| Compound | Space group | Case | Functional | Result |
|---|---|---|---|---|
| ZnTe | F-43m | electrons | HSE06 + SOC | 900 K Seebeck coefficient when doped to 1e+18 carriers per cubic centimeter -419 μV K⁻¹; 900 K Seebeck coefficient when doped to 1e+19 carriers per cubic centimeter -246 μV K⁻¹; 900 K Seebeck coefficient when doped to 1e+20 carriers per cubic centimeter -179 μV K⁻¹ |
| Fe₂Al₅Ge₃ | Cmc2₁ | - | DFT (r2SCAN) | density ρ 5.11 g cm⁻³; decomposition energy (negative if stable) 174 meV per atom; cohesive energy 3.88 eV atom⁻¹; density of states at the Fermi level 0.26 per eV per atom |